Computed values

Pb3SnTi2O9 (space group P4mm) | PBE | volume of the unit cell (15 atoms): 216.8 Å³
RhCu (space group P-6m2) | PBE | volume of the unit cell: 26.60 Å³ | number of formula units Z: 1
Sr2PtZnN (space group P4/mmm) | MS-B86bl | volume of the conventional unit cell (5 atoms): 116.3 Å³
orthorhombic AgGaSeTe (space group I2₁2₁2₁) | PET-OMAD-S (machine-learned potential) | unit-cell volume (16 atoms): 432.5 Å³
tetragonal LaC2 (space group I4/mmm) | PBEsol | unit cell volume: 98.87 Å³ | number of formula units Z: 2
monoclinic TaNbRh₂Sn₂ (space group Pm) | r2SCAN | unit cell volume (24 atoms): 467.5 Å³ | volume per atom: 19.48 Å³
LaPtAs (space group I41md) | MACE-MPA-0 (machine-learned potential) | conventional cell volume: 277.2 Å³ | number of formula units Z: 4
monoclinic ordered Sc₂Te₁.₇₅Se₁.₂₅ (space group Pm) | PET-MAD-S 1.6 (machine-learned potential) | unit-cell volume: 494.4 Å³ | number of atoms in the cell: 20
hexagonal TaZnNi (space group P6₃/mmc) | LDA | cell volume: 80.36 Å³ | number of atoms in the cell: 6
rhombohedral SnMgSeTe (space group R3m) | PBE+D3(BJ) | unit cell volume (hexagonal axes): 388.5 Å³ | number of formula units Z: 3
monoclinic Nb₄Pt (space group C2/m) | SevenNet-0 (machine-learned potential) | cell volume V (10 atoms): 175.7 Å³ | volume per atom: 17.57 Å³
tetragonal MgBePb₂P₄ (space group I4̄) | r2SCAN | unit cell volume (Z = 2): 376.1 Å³
cubic V₃Ru (space group Fm3̄m) | r2SCAN | unit cell volume: 210.1 Å³ | number of atoms in the cell: 16 | volume per atom: 13.13 Å³
zinc blende CdSe (space group F4̄3m) | PBEsol | volume of the conventional unit cell (8 atoms): 224.9 Å³
ilmenite-type ZnSnO₃ | PBEsol | unit cell volume (hexagonal axes, Z = 6): 343.6 Å³
cubic Cs₂KMnF₆ (space group Fm3̄m) | vdW-DF2 | cell volume V: 780.8 Å³ | number of formula units Z: 4 | volume per atom: 19.52 Å³
hexagonal Ti₄AuC₂As (space group P6̄m2) | PET-OMat-S (machine-learned potential) | unit cell volume: 109.5 Å³ | number of atoms in the cell: 8 | volume per atom: 13.69 Å³
cubic Li₂CuBi (space group Fm3̄m) | PET-MAD-S 1.6 (machine-learned potential) | unit cell volume (Z = 4): 268.2 Å³ | volume per atom: 16.76 Å³
orthorhombic BaTaO₂N (space group Ima2) | r2SCAN | cell volume (20 atoms): 280.8 Å³ | volume per atom: 14.04 Å³
TiMn2 (space group P63/mmc) | revTPSS | conventional cell volume: 146.0 Å³ | number of formula units Z: 4
SrMg2PAs (space group P3m1) | PET-OMat-S (machine-learned potential) | volume of the conventional unit cell: 122.4 Å³ | number of formula units Z: 1
monoclinic Ca₄Li₇Al (space group P2/m) | PBEsol | unit cell volume (12 atoms): 306.6 Å³
Co2NiSn (space group P4/mmm) | LDA | unit cell volume (4 atoms): 48.02 Å³
Zr6RuAs2 (space group P-62m) | r2SCAN | unit cell volume: 179.1 Å³ | number of formula units Z: 1